1. hohmannite (Fe2O(SO4)2·8H2O) in P-1, no. 2: r2SCAN+U+rVV10 cell volume 656.4 Å³, number of formula units Z 2